Simulation summary

DFT-r2SCAN gives La6NbNi (space group P4/nmm) a unit cell volume (Z = 2) of 522.2 Å³ and a volume per atom of 32.64 Å³.
r2SCAN+rVV10 predicts that orthorhombic Sr$_2$SnTe$_4$ (space group Ama2, #40) has a unit-cell volume of 1033 Å³ and a number of formula units Z of 4.